Simulation summary

## CrNO5Ta2 [Pmn21, No. 31]
HSE06 results
electronic dielectric constant: 5.61
refraction index: 2.37
refractive index anisotropy (Δn): 0.277
sub-bandgap reflectance: 0.165
electronic contribution to the polarizability: 14.6 Å³ per formula unit

## Al5O12Sc3 [Ia-3d, No. 230]
HSE06 results
calculated band-gap energy: 5.84 eV

## CdP4 [P21/c, No. 14], negative charge carriers (e⁻)
r2SCAN+SOC results
remark: The undoped crystal's own electrons and holes change the coefficient by 10 μV/K or more up to 10¹⁸ per cm³ at 600 K and up to 10¹⁹ at 900 K, and the second set's often at heavier doping and lower temperature too. Those values hang on the gap, and on giving electrons and holes the same relaxation time. r2SCAN usually makes a gap too narrow. HSE06 gives these bands a gap of 1.03 eV
peak relaxation-time-normalized power factor at 300 K with S at least 100 μV K⁻¹ in absolute value: 8.0 ×10¹⁰ W/(m K² s)

## AuCuPd2Ti [P21/m, No. 11]
r2SCAN results
average Bader charge of Ti: 1.57 e
average Bader charge of Pd: -0.47 e
average Bader charge of Cu: 0.05 e
average Bader charge of Au: -0.67 e

## SrVF6 [C2/m], on the lattice of SrMoF6
HSE06 results
calculated band-gap energy: 3.41 eV

## GePo3O8 [Ia-3]
HSE06 results
net magnetization: 0.00 Bohr magnetons per atom

## Ag2Mg3Rh [P-3m1, No. 164]
MACE-MPA-0 (machine-learned potential) results
G_VRH: 30.09 GPa
VRH-averaged elastic modulus E: 79.39 GPa
single-crystal elastic constant C11: 130.0 GPa
single-crystal elastic constant C12: 52.77 GPa
single-crystal elastic constant C13: 38.81 GPa
single-crystal elastic constant C33: 138.4 GPa

## ZrPtCoAl [F-43m]
vdW-DF2 results
remark: not the ground state
N(E) within ~0.2 eV of EF: 0.672 states/eV per atom
Fermi velocity averaged over the Fermi surface: 2.840 10⁵ m/s
degree of spin polarisation around EF: -12.03 %
largest local magnetic moment (spin contribution): 1.386 Bohr magnetons